- Ba₂SrWO₆ [C2/m, No. 12]: DD-r2SCANH with spin-orbit coupling excess of the least direct gap over the band gap by DD-r2SCANH 0.13 eV
- CsRbPb₂Br₆ [Pm, No. 6]: r²SCAN density 4.60 g/cm³, energy above competing phases 15 meV/atom, cohesive energy 2.97 eV/atom